Calculations on Mg2Pt3Si (R-3m) with PBEsol yield a volume of the unit cell (hexagonal axes) of 286.1 Å³ and a number of atoms in the cell of 18.
With OFR2, we obtain for chromium gallium carbide (R3m) a unit cell volume (hexagonal axes, Z = 3) of 129.8 Å³ and a volume per atom of 10.82 Å³.
Calculations on Al3P2N (P-4m2) with HSE06 yield a unit cell volume of 196.5 Å³ and a number of atoms in the cell of 12.
With PBEsol, we obtain for Sc2NiPd (P4/mmm) a unit cell volume (Z = 1) of 65.23 Å³ and a volume per atom of 16.31 Å³.
With PET-OMat-S (machine-learned potential), we obtain for TiNbC2 (R3m) a volume of the conventional unit cell (hexagonal axes, 12 atoms) of 133.0 Å³ and a volume per atom of 11.09 Å³.
Calculations on CdCrS2 (R3m) with LDA yield a unit cell volume (hexagonal axes, 12 atoms) of 257.0 Å³.
With r2SCAN, we obtain for Y4MnS7 (Cm) a unit cell volume of 529.0 Å³ and a number of atoms in the cell of 24.
Calculations on SrSiO2(OH)2 (P2_12_12_1) with r2SCAN yield a conventional cell volume (32 atoms) of 347.8 Å³.
With vdW-DF-cx, we obtain for GeCO4 (I-4) a cell volume V of 129.2 Å³, a number of formula units Z of 2 and a volume per atom of 10.76 Å³.
With PBEsol, we obtain for ordered PbS0.5Te0.5 (Pmmn) a cell volume (8 atoms) of 236.2 Å³.
Calculations on half-Heusler yttrium platinum bismuth with PBE yield a volume of the conventional unit cell of 306.0 Å³, a number of formula units Z of 4 and a volume per atom of 25.50 Å³.
Calculations on Yb2Mg(BO3)2 (R-3m) with r2SCAN+rVV10 yield a cell volume (hexagonal axes) of 347.5 Å³, a number of formula units Z of 3 and a volume per atom of 10.53 Å³.
With MS-PBEl, we obtain for Zr4RhGa (I422) a cell volume V (Z = 2) of 238.8 Å³.
With GFN1-xTB (tight binding), we obtain for ZrTi3O8 (C222) a unit cell volume of 259.8 Å³ and a number of formula units Z of 2.
Calculations on Cs2AmO4 (I4/mmm) with r2SCAN yield a unit cell volume of 286.2 Å³ and a number of formula units Z of 2.
With r2SCAN, we obtain for Ga3Al2N4P (Cm) a volume of the unit cell of 247.9 Å³, a number of atoms in the cell of 20 and a volume per atom of 12.39 Å³.
With HSE06, we obtain for Nb4Co3 (P6/mmm) a volume of the unit cell of 99.48 Å³ and a number of atoms in the cell of 7.
Calculations on CBr2Se4 (Pna2_1) with HSE06+D3 yield a unit cell volume of 806.9 Å³ and a number of formula units Z of 4.
With r2SCAN, we obtain for Sr7Co2O10 (Immm) a volume of the conventional unit cell (38 atoms) of 576.1 Å³.
Calculations on YAu2Sn (Fm-3m) with PBEsol yield a unit-cell volume (16 atoms) of 332.2 Å³.
With PBEsol, we obtain for Ga3AlP4 (Pmm2) a unit cell volume of 161.7 Å³ and a number of formula units Z of 1.
Calculations on Rb2HgGeSe4 (I-42m) with PBEsol yield a unit cell volume of 463.0 Å³ and a number of atoms in the cell of 16.
Calculations on calcite lutetium orthoborate with LDA yield a cell volume (hexagonal axes) of 326.4 Å³ and a number of atoms in the cell of 30.
With r2SCAN, we obtain for GaSi2 (P-3m1) a cell volume (3 atoms) of 46.99 Å³.
Calculations on CdMgSSe (P3m1) with PBE yield a cell volume V of 210.2 Å³, a number of formula units Z of 2 and a volume per atom of 26.28 Å³.
Calculations on Pb5Se3Te2 (C2/m) with PBEsol yield a unit-cell volume of 606.4 Å³ and a number of formula units Z of 2.
Calculations on MgCdZn3O5 (Cm) with PBEsol yield a cell volume V (20 atoms) of 252.2 Å³.
Calculations on ditungsten trinitride (Cm) with r2SCAN yield a conventional cell volume (Z = 4) of 217.4 Å³.
With r2SCAN, we obtain for Ca2Ir2Zn3Ga (Cm) a unit cell volume (Z = 2) of 304.0 Å³.
With SG4, we obtain for TaSiC2 (Pmn2_1) a unit cell volume of 95.74 Å³, a number of atoms in the cell of 8 and a volume per atom of 11.97 Å³.
Calculations on Pb3SSeTe (P3m1) with r2SCAN yield a cell volume of 181.1 Å³ and a number of formula units Z of 1.
Calculations on FePSe (P2_1/c) with r2SCAN yield a unit cell volume of 173.1 Å³ and a number of atoms in the cell of 12.